DFT results

The Mössbauer hyperfine parameters of 121Sb in Sr8Sb5Br (I-4, #82) was studied in r2SCAN+rVV10, where its average isomer shift relative to InSb equals 1.48 mm/s. Within r2SCAN+rVV10, the 121Sb Mössbauer spectrum of CsNaSb2 (Pnma) is found to have an average isomer shift relative to InSb of -0.62 mm/s. The Mössbauer hyperfine parameters of 121Sb in ordered LaSb0.75As0.25 (Cmmm, #65) was studied in r2SCAN+rVV10, where its average isomer shift relative to InSb equals 1.03 mm/s. The 121Sb Mössbauer spectrum of La2Ni4RhSb3 (P-4m2) was studied in r²SCAN, where its average isomer shift relative to InSb equals 2.06 mm/s.